Calculated properties

| crystal | space group | case | method | result |
|---|---|---|---|---|
| monoclinic Sc₂AlGaN₄ | C2/m, No. 12 | +2.4% biaxial strain in the (001) plane | PET-OMAD-S (machine-learned potential) | strain energy Es 11.92 meV/atom; mean biaxial stress (tension positive) 7.535 GPa |
| In3AlNP3 | Cm | +5.4% shear strain between [001] and [010] | LDA | strain energy Es 7.706 meV/atom; shearing stress (τ) 2.230 GPa |
| trigonal MgZnO₂ | P3̄m1, No. 164 | -0.5% uniaxial strain along [0001] | PBEsol | strain energy Es 0.237 meV/atom; stress along the uniaxial loading direction (positive for tension) -1.371 GPa |
| orthorhombic CsRbNa₂Ti₂O₆ | Amm2, No. 38 | +2.4% uniaxial strain along [100] | MACE-MPA-0 (machine-learned potential) | strain energy Es 5.123 meV/atom; stress along the uniaxial loading direction (positive for tension) 4.209 GPa |
| NiAs-type PtSn | P63/mmc | +1.6% biaxial strain in the (11-20) plane, other dimensions held | PET-OMAD-S (machine-learned potential) | strain energy Es 9.426 meV/atom; mean biaxial stress (tension positive) 4.560 GPa |
| trigonal KNaTiF₆ | P312, No. 149 | +1% biaxial strain in the (10-10) plane | LDA | strain energy Es 0.273 meV/atom; mean biaxial stress (tension positive) 0.347 GPa |
| Cd4HgTe2Se3 | Cm | +3% biaxial strain in the (100) plane, other dimensions held | r2SCAN | strain energy Es 16.37 meV/atom; mean biaxial stress (tension positive) 2.757 GPa |
| tetragonal MgZnTe₂ | P4̄m2, No. 115 | +1.2% uniaxial strain along [001] | r2SCAN | strain energy Es 0.445 meV/atom; stress along the uniaxial loading direction (positive for tension) 0.419 GPa |
| orthorhombic SnPb₃STeSe₂ | Pmm2, No. 25 | +2% uniaxial strain along [100] | optB88-vdW | strain energy Es 2.001 meV/atom; stress along the uniaxial loading direction (positive for tension) 1.009 GPa |
| V3Mo5 | P4/mmm | -0.5% biaxial strain in the (001) plane | SevenNet-0 (machine-learned potential) | strain energy Es 0.564 meV/atom; mean biaxial stress (tension positive) -1.238 GPa |
| trigonal CV₂ | P3̄m1, No. 164 | +2.4% uniaxial strain along [11-20], other dimensions held | GFN1-xTB (tight binding) | strain energy Es 5.560 meV/atom; stress along the uniaxial loading direction (positive for tension) 5.481 GPa |
| orthorhombic RbLiBr₂ | Immm, No. 71 | +0.75% uniaxial strain along [100] | vdW-DF2 | strain energy Es 0.091 meV/atom; stress along the uniaxial loading direction (positive for tension) 0.166 GPa |
| tetragonal Mg₂SSe | P4̄m2, No. 115 | +1.5% biaxial strain in the (100) plane | r2SCAN | strain energy Es 3.131 meV/atom; mean biaxial stress (tension positive) 1.405 GPa |
| trigonal silver aluminum sulfide (AgAlS₂) | P3m1, No. 156 | +0.5% biaxial strain in the (10-10) plane | r2SCAN | strain energy Es 0.487 meV/atom; mean biaxial stress (tension positive) 0.861 GPa |
| NbZr2C | Cmcm | +3% biaxial strain in the (010) plane | PET-OMat-S (machine-learned potential) | strain energy Es 21.96 meV/atom; mean biaxial stress (tension positive) 6.633 GPa |
| Hf2TiPt9 | P-3m1 | -2.25% biaxial strain in the (0001) plane | PET-OMAD-S (machine-learned potential) | strain energy Es 24.77 meV/atom; mean biaxial stress (tension positive) -12.17 GPa |